At the r2SCAN level, LaGa3(BO3)4 in R32 shows an electron effective mass in the ab plane of 1.6 mₑ and an electron effective mass me* along the c direction of 2.9 mₑ. According to r2SCAN+U, LiFeMoO4Cl in P21/m has a mass per unit volume of 3.47 g/cm^3 and an energy relative to competing phases of 0 meV/atom. At the r2SCAN+U level, Ba3Sn2MoO9 in C2/m shows an average QTAIM charge of Ba of 1.58 e, an average QTAIM charge of Sn of 2.59 e, an average QTAIM charge of Mo of 2.34 e and an average QTAIM charge of O of -1.36 e. According to r2SCAN, Y3Au2In in P4/mmm (biaxial ε∥ = +1%, (100) plane) has an average volume per atom of 24.5 Å^3/atom. At the r2SCAN+rVV10 level, In2UBr4F2 in C2/m shows a magnetization of 0.091 T. At the r2SCAN level, Mn2TiAl(110) in Fm-3m shows a WF of 4.23 eV. At the r2SCAN level, Sr2PtCu2 in Immm shows a Cu–Cu nearest-neighbor distance of 2.48 Å, a NN Pt–Cu separation of 2.65 Å and a NN Sr–Pt separation of 3.10 Å. According to r2SCAN, Ta10Nb3 in P-1 has an average volume per atom of 18.1 Å^3/atom. According to r2SCAN, Ru2O5 in C2/c has a mean Ru Bader volume of 9.8 Å³ and a mean O Bader volume of 10.9 Å³. According to r2SCAN, Sc5MgAg6 in Immm has an imaginary part of the interband dielectric function at 3 eV of 7.7 and an imaginary part of the interband dielectric function at 5 eV of 5.2. At the r2SCAN level, Na3Ga(HPO4)(PO4)(OH) in C2/m shows a 3p orbital population per P atom (occupied states) of 1.1, a P 3p-band center vs. VBM (occupied states) of -4.99 eV, a 2p orbital population per O atom (occupied states) of 5.1 and an O 2p-band center vs. VBM (occupied states) of -2.90 eV. At the HSE06 level, TlCuPuSe3 in Cmcm shows a theoretical electronic band gap of 0.57 eV. According to optB88-vdW, Y3LuS4Te2 in P-1 (P-1-ordered, unlike-pair fraction 36%) (remark: doubtful: it includes the strain energy of another functional's geometry) has a total energy with respect to the C2-ordered phase of -0.137 meV/atom. According to r2SCAN+rVV10 with HSE06 band edges, C2/m TaSb2(10-1) on P63/mmc MoS2(0001) (remark: this method failed a lab check: a barrier's change between two metals on one substrate) has a Schottky barrier to the conduction band of 0.78 eV and a Schottky barrier to the valence band of 0.67 eV. At the r2SCAN+rVV10 with HSE06 band edges level, the WSi2 (110) [I4/mmm]/Ga2Se3 (010) [Cc] contact (remark: this method failed a lab check: a barrier's change between two metals on one substrate) shows a Schottky barrier to the conduction band of 0.93 eV and a Schottky barrier to the valence band of 1.12 eV. At the r2SCAN level, RhPt2Ge4 in C2/m shows a single-crystal elastic constant C46 of 17.1 GPa. At the r2SCAN level, Nb2NiSi2 in P4/mbm shows an ab-plane electron-phonon resistivity at 300 K of 46.30 μΩ-cm, a ρc (phonon-limited, 300 K) of 49.83 μΩ-cm, a λe-ph of 0.512 and an electronic mean free path at T = 300 K of 3.858 nm. According to r2SCAN, Ba2Pt4In3Sb in P-4m2 has an average volume per atom of 24.4 Å^3/atom. At the r2SCAN level, NbNiGe2 in P4/nmm shows a N_4d(EF) of Nb in states/(eV·Nb atom) of 0.70, a N_3d(EF) of Ni in states/(eV·Ni atom) of 0.53, a N_4s(EF) of Ge in states/(eV·Ge atom) of 0.007 and a N_4p(EF) of Ge in states/(eV·Ge atom) of 0.10. According to rVV10, ordered BeCl1.5I0.5 in Cm has a theoretical electronic band gap of 5.04 eV. At the r2SCAN level, SrNiPt2Ga4 in R-3m shows a strontium electric field gradient (Vzz) of 0.99 ×10²¹ V/m², an asymmetry parameter η of the Sr EFG tensor of 0.00, a modulus of the strontium nuclear quadrupole coupling e²Qq/h of 7.34 MHz, a highest nuclear quadrupole resonance frequency of strontium of 1.22 MHz, a nickel electric field gradient (Vzz) of 0.54 ×10²¹ V/m² and an asymmetry parameter η of the Ni EFG tensor of 0.00. At the r2SCAN+rVV10 level, RhPtInSb in Pmma shows a net magnetic moment μ of 0.00 μB/atom. At the HSE06 level, V6GeSn5 in P3m1 (remark: doubtful) shows a maximum site-projected spin moment of 2.752 Bohr magnetons. At the r2SCAN level, IrAg2Sn8 in P-1 shows an average QTAIM charge of Ir of -1.21 e, an average QTAIM charge of Ag of -0.27 e and an average QTAIM charge of Sn of 0.22 e.